Calculations on monoclinic Cl5K2Tl3 (No. 12) with r2SCAN+rVV10 yield a CBM effective mass of 0.93 m0.
Calculations on SrTiGeO5 (P21/c) with r2SCAN meta-GGA yield a hole eff. mass (13° from bc-plane normal) of 1.8 m0, a hole eff. mass (13° from c) of 4.0 m0 and a hole effective mass along b of 12 m0.
Calculations on negative charge carriers (e⁻) in trigonal K2O3S (No. 164) with r2SCAN+SOC yield a peak relaxation-time-normalized power factor at room temperature of 14 ×10¹⁰ W/(m K² s), a peak relaxation-time-normalized power factor at 600 K of 24 ×10¹⁰ W/(m K² s) and a peak relaxation-time-normalized power factor at 900 K of 26 ×10¹⁰ W/(m K² s).
Calculations on Rb2PaSb2S6 (C2/m) with r2SCAN+rVV10 shifted to the HSE06 gap yield a theoretical absorption onset energy minus bandgap of 0.17 eV, an absorption threshold for vertical transitions at α = 10 μm⁻¹ of 3.80 eV, a direct optical absorption coefficient α at λ = 589 nm of 0.12 per μm and an ideal PCE at 0.5 μm absorber thickness (direct transitions only) of 13.3 %.
Measurements on unstrained Al3Nb (phase not stated) find a band gap of 0 eV (metallic, no gap). Calculations on D022 Al3Nb (+1.5% shear strain between [100] and [001]) with HISS yield a theoretical band gap of 0.00 eV.
With r2SCAN meta-GGA, we obtain for orthorhombic KSe3Tl (No. 36) a mass density of 5.26 g cm⁻³, a ΔE vs. competing phases of 16 meV atom⁻¹ and an E_coh per atom of 2.73 eV atom⁻¹.
With r2SCAN meta-GGA, we obtain for aragonite CCaO3 a CBM effective mass of 1.10 m0.
Calculations on tetragonal Al2Cu2Rh (No. 83) (1 + 1 superlattice) with BEEF-vdW yield a density of states N(E) averaged over approximately EF ± 0.4 eV of 0.394 states/eV per atom.
With r2SCAN meta-GGA, we obtain for tetragonal Ga2Hf2Pt (No. 127) an absorption cross section per unit volume of a small sphere in water from 400 to 700 nm of 11 μm²/μm³ and an absorption cross section per unit volume of a small sphere in water from 700 to 1350 nm of 4.3 μm²/μm³.
Calculations on orthorhombic Ac2Lu2S5Te (No. 38) with HSE06 hybrid DFT yield a mass density of 6.862 g cm⁻³, an average nearest-neighbor distance ⟨dNN⟩ of 2.771 Å, a lattice parameter along the a axis of 10.32 Å, a unit-cell edge length b of 4.000 Å, a unit-cell edge length c of 12.81 Å and a mean separation ⟨d⟩ between sulfur and its 2 closest neighbors of 2.705 Å.
With r2SCAN meta-GGA, we obtain for orthorhombic Al9Ca2Pd3 (No. 63) a Vzz(Ca) of -0.11 ×10²¹ V/m², a Ca quadrupolar asymmetry parameter ηQ of 0.04, a magnitude of e²qQ/h at the Ca site of 0.111 MHz and a highest zero-field quadrupole resonance frequency of the Ca nuclei of 0.024 MHz.
Calculations on LaTa(PO4)2(SO4) (Cc) with r2SCAN meta-GGA yield an E above hull of 65 meV atom⁻¹, an E_coh per atom of 5.85 eV atom⁻¹, a mass density of 3.75 g cm⁻³ and a ΔHf (incl. SOC) of -2.568 eV atom⁻¹.
With r2SCAN+U, we obtain for monoclinic CrF4Tl (No. 15) a net magnetic moment μ of 0.00 μB per atom.
Calculations on orthorhombic Mg14SbZn (No. 38) with r2SCAN meta-GGA yield a reflectance at 450 nm of 86 %, a reflectance at 550 nm of 86 %, a reflectance at 633 nm of 85 % and a reflectance at 650 nm of 85 %.
With r2SCAN, for the best-conducting or the mean polarisation, we obtain for orthorhombic AlFeSc (No. 63) (remark: above a zero of ε1 at 5.93 eV that is too damped to count) a lowest plasmon resonance energy (max-conductivity or avg. polarization) of 15.78 eV.
With DFT (PBEsol), we obtain for monoclinic CIn3N3Si (No. 6) a mean atomic volume of 13.8 Å3/atom.